First-principles data

Calculations on tetragonal Cu2ThO4 in I41/a with r²SCAN+U yield a unit-cell volume of 333.8 Å³ and a number of atoms in the cell of 28.

Calculations on rhombohedral MnVO3 in R-3 with SevenNet-0 (machine-learned potential) yield a volume of the conventional unit cell (hexagonal axes, 30 atoms) of 332.5 Å³ and a volume per atom of 11.08 Å³.

With DFT-r2SCAN, we obtain for orthorhombic Y3PSe2 in Immm a volume of the unit cell (Z = 2) of 283.1 Å³.

Calculations on LiIr2Hg3In6 in P6/mmm with DFT-r2SCAN yield a cell volume V (Z = 1) of 280.9 Å³ and a volume per atom of 23.41 Å³.

Calculations on tetragonal Y3Ru2In in P4/mmm with DFT-PBEsol yield a unit cell volume of 127.5 Å³ and a number of formula units Z of 1.

With r²SCAN+rVV10, we obtain for CsRb2Au3As2 in R-3m a volume of the unit cell (hexagonal axes) of 716.4 Å³ and a number of formula units Z of 3.

With DFT-PBE, we obtain for LuAcCd2 in Fm-3m a unit-cell volume (16 atoms) of 476.8 Å³.

Calculations on CaCu5-type LaCu5 in P6/mmm with SevenNet-l3i5 (machine-learned potential) yield a volume of the conventional unit cell (6 atoms) of 95.08 Å³.

With r²SCAN, at 300 K with vibrations, we obtain for BaSO4 in Pnma a unit-cell volume (Z = 4) of 356.2 Å³.

With vdW-DF-cx, we obtain for Cr3Si-type Mo3Al a volume of the unit cell (8 atoms) of 119.8 Å³ and a volume per atom of 14.98 Å³.

Calculations on monoclinic C10H8I2N2Pt in C2/c with rVV10 yield a unit cell volume (Z = 4) of 1180 Å³ and a volume per atom of 12.82 Å³.

Calculations on hexagonal TiO2 in P6222 with PET-OMat-S (machine-learned potential) yield a conventional cell volume of 182.1 Å³ and a number of atoms in the cell of 9.

With DFT-PBEsol, we obtain for tetragonal Ti2NbZn in I4/mmm a volume of the conventional unit cell (Z = 2) of 127.1 Å³.

Calculations on Mg2Mn3Ga in R-3m with DFT-r2SCAN yield a cell volume V (hexagonal axes, Z = 3) of 307.8 Å³.

Calculations on tetragonal Zr4FeCu3 in P4/mmm with EAM (force field) yield a unit-cell volume of 128.6 Å³ and a number of atoms in the cell of 8.

With SevenNet-0 (machine-learned potential), we obtain for monoclinic Sn2GeS3 in C2/c a volume of the conventional unit cell of 593.0 Å³ and a number of atoms in the cell of 24.

Calculations on monoclinic Ti3GeO8 in Cm with SevenNet-0 (machine-learned potential) yield a unit-cell volume of 277.5 Å³, a number of formula units Z of 2 and a volume per atom of 11.56 Å³.

Calculations on orthorhombic ScTiAg2 in Pmma with DFT-HSE06 (remark: doubtful) yield a volume of the unit cell (8 atoms) of 152.4 Å³ and a volume per atom of 19.05 Å³.

Calculations on trigonal Ga4Al2As3Bi3 in P3m1 with WC yield a unit cell volume of 326.6 Å³, a number of formula units Z of 1 and a volume per atom of 27.22 Å³.

With PBE+D3(BJ), we obtain for gamma-InSe in R3m a unit cell volume (hexagonal axes) of 351.6 Å³, a number of formula units Z of 6 and a volume per atom of 29.30 Å³.

With DFT-PBEsol, we obtain for tetragonal ScAlN2 in P4/mmm a unit cell volume of 39.66 Å³ and a number of formula units Z of 1.

Calculations on orthorhombic P in Cmce with DFT (LDA) yield a volume of the unit cell (8 atoms) of 140.0 Å³ and a volume per atom of 17.50 Å³.

Calculations on trigonal TiSi3C4 in P3m1 with DFT-PBEsol yield a conventional cell volume of 174.8 Å³ and a number of formula units Z of 2.

With SCAN, we obtain for CaSc3N in Pm-3m a unit cell volume of 103.0 Å³, a number of atoms in the cell of 5 and a volume per atom of 20.60 Å³.